First-principles data

## HfZr2Au (P4mm)
r2SCAN meta-GGA results
real part of the relative permittivity at 633 nm: -9.2
ε2 at 633 nm: 29

## cadmium telluride/Hg₀.₆₂₅Mg₀.₃₇₅Te, strained to CdTe (001)
HSE06+SOC results
conduction-band offset (second layer minus the first layer): -0.398 eV
valence-band offset (first layer minus the second layer): -0.101 eV
computed band gap Eg of the first layer: 1.266 eV
computed band gap Eg of the second layer: 0.767 eV

## Cu1 Nb8 (I4/mmm)
GFN1-xTB (tight binding) results
bulk modulus B: 91 GPa

## Ca1 Mg1 P4 Si2 (I4̄)
r2SCAN meta-GGA results
remark: signs depend on the cell's orientation
ionic contribution to the clamped EO tensor element r63: -0.52 pm/V
ionic contribution to the clamped EO tensor element r41: 0.45 pm/V
ionic contribution to the clamped EO tensor element r51: 0.07 pm/V
ionic contribution to the clamped EO tensor element r13: -0.55 pm/V

## Pm-3m HfRu(110) on R-3m RbLuO2(0001)
r²SCAN+rVV10 results
minimum atom–atom distance between film and substrate: 3.71 Å
interface dipole barrier: 3.01 eV

## Bi2 Ca1 In1 O6 (R3)
r2SCAN meta-GGA results
Vzz(Ca): 1.77 ×10²¹ V/m²
EFG asymmetry (Ca): 0.00
absolute value of the nuclear quadrupole coupling constant of calcium: 1.74 MHz
max. NQR freq. (Ca): 0.373 MHz
Vzz(In): 4.79 ×10²¹ V/m²
EFG asymmetry (In): 0.00

## Bi4MgO9 (P2/c), (11-2) surface
r2SCAN meta-GGA results
γ_surf: 0.7 J m⁻²

## Ag7 Au1 (C2/m)
HSE06 hybrid DFT results
volume: 18 Å³/atom

## 1T-SnSe₂ (P3̄m1), under +1.5% shear between [112̄0] and [11̄00]
DD-r²SCANH results
computed direct band gap: 2.111 eV
measured: unstrained SnSe2 (CdI2 type, P-3m1): smallest direct gap = 1.62 eV (single crystal, 300 K, forbidden direct transitions, optical absorption edge)

## Hg1 Mg1 P4 Si2 (I4̄), substitutional terbium impurity at the mercury site (TbHg), at the chemical potential limit most favorable to the defect
r²SCAN with HSE06 band edges results
defect formation energy at the valence band maximum (q = +1): 0.45 eV
defect formation energy at the valence band maximum (q = 0): 2.40 eV
defect formation energy at the valence band maximum (q = -1): 4.83 eV
defect formation energy at the valence band maximum (q = -2): 7.33 eV

## Ag2 F7 Sc1 Zn1 (Imm2)
r2SCAN meta-GGA results
volume: 14 Å³/atom

## Co3PtTe8 (C2/m)
r²SCAN+rVV10 results
mean Bader effective charge QB of Co: 0.11 e
mean Bader effective charge QB of Pt: -0.49 e
mean Bader effective charge QB of Te: 0.02 e

## Hf1 Mo1 Ta4 (C2/m)
r2SCAN meta-GGA results
unscreened intraband plasma energy: 5.90 eV
lowest of the three principal unscreened plasma energies: 4.99 eV
lowest bulk plasmon energy: 21.19 eV
quasi-static Q_LSPR (−ε1/ε2) at 633 nm: 0.24
solar absorptance at zero transmittance: 36 %
daylight transmittance of a 10 nm film: 27 %

## Ca1 O2 (Cmcm)
PET-OMat-S (machine-learned potential) results
remark: without LO-TO splitting
highest-frequency Γ mode without LO–TO splitting: 866 cm-1

## Ir1 O3 Sr2 (Immm)
r2SCAN meta-GGA results
reflectance at 450 nm: 21 %
reflectance at 550 nm: 42 %
reflectance at 633 nm: 45 %
reflectance at 650 nm: 45 %

## Ca1 Cu1 Zn3 (Cmcm)
r2SCAN meta-GGA results
absolute value of the nuclear quadrupole coupling constant of copper: 7.28 MHz
max. NQR freq. (Cu): 3.96 MHz

## chalcopyrite MgSiAs₂
Boltzmann equation in the hybrid HSE06 results
wave-like tunneling fraction of κL at 300 K from the Boltzmann transport equation with HSE06: 0.63 %
κL anisotropy (max/min) at 300 K from the HSE06 phonon BTE: 1.00
lowest principal lattice thermal conductivity (LTC) at 300 K from an HSE06 phonon BTE calculation: 19.94 W/(m·K)
average phonon linewidth-to-frequency ratio at 300 K from the Boltzmann transport equation with HSE06: 0.53 %
κl,avg (HSE06, T = 300 K): 20.0 W/(m·K)

## Cr3 N2 (R3̄c), (011̄2) face
r2SCAN meta-GGA results
work function: 3.8 eV

## Mg6ZnAl2 (P-62m)
r2SCAN meta-GGA results
hyperbolic bandwidth: 0.00 eV
average interband ε₂ between 800 and 2500 nm: 58

## Cu5 Ga7 Sc1 (C2), neutral missing gallium atom (VGa) (next to 6 Cu, 7 Ga and 1 Sc), 26 atoms/cell
HSE12 results
mean density of states in a window of roughly ±0.4 eV centred on EF: 0.221 states/eV per atom

## Co1 P2 U1 (P4/nmm)
r2SCAN meta-GGA results
density of states at the Fermi energy including spin-orbit interaction: 0.65 per eV per atom

## Cd1 Cu2 S2 Si1 Te2 (C2)
r2SCAN meta-GGA results
remark: without LO-TO splitting
highest-frequency Γ mode without LO–TO splitting: 464 cm-1

## Co3 F8 K2 (C2/m)
HSE06 hybrid DFT results
highest Co on-site moment magnitude within atom-centered spheres: 2.65 μB

## Cu3 O6 V1 (Cmc2₁), evaluated at temperature T = 300 K
r2SCAN meta-GGA results
100 × F_cubic/F_harmonic at classical thermal displacements: 17

## Al1 Ni1 U1 (P6̄2m)
r2SCAN meta-GGA results
elastic modulus c11: 160 GPa
elastic modulus c12: 64.3 GPa
elastic modulus c13: 94.4 GPa
elastic modulus c33: 205 GPa
elastic modulus c44: 63.4 GPa

## Al2 P1 Ti6 (P6̄2m)
r2SCAN meta-GGA results
volume: 16 Å³/atom

## Au5 Pd1 Sc6 (Cmmm)
r2SCAN meta-GGA results
Fermi-level density of states: 0.59 per eV per atom

## In1 Ir1 Mg3 (P2₁/m)
r2SCAN meta-GGA results
remark: metallic, and in good metals electrons carry most of the heat
B/G: 2.81
longitudinal sound velocity: 4.01 km s⁻¹
shear-wave speed cs: 1.97 km s⁻¹
mean sound velocity vm: 2.22 km s⁻¹
Debye temperature θD: 250 K
minimum lattice thermal conductivity κ_min: 0.64 W/(m·K)

## BaSrAs2 (P-62m)
r²SCAN+rVV10 results
high-frequency edge of the phonon DOS: 265 cm-1
⟨ωph⟩: 113 cm-1
first-moment Debye temperature: 217 K
largest gap in the phonon spectrum: 73 cm-1
zero-point energy (ZPE): 21.1 meV atom⁻¹
specific heat capacity at constant volume cV (T = 298 K): 0.259 J g⁻¹ K⁻¹

## C₆H₁₈AlCl₃N₂ (Pnma), +2% uniaxial deformation along [100], cell otherwise fixed
r²SCAN+D4 results
computed VBM–CBM gap: 6.6 eV

## Mg1 O1, substitutional cobalt impurity at the magnesium site (CoMg)
HSE06 hybrid DFT results
ε(+2/+1) − Ev: 0.32 eV
Ec − ε(+2/+1): 6.22 eV
ε(+1/0) − Ev: 1.63 eV
Ec − ε(+1/0): 4.91 eV
ε(0/-1) − Ev: 5.14 eV
Ec − ε(0/-1): 1.40 eV

## PdIn on c-BN(001)
r2SCAN meta-GGA results
specific interface energy γi: 5.12 J m⁻²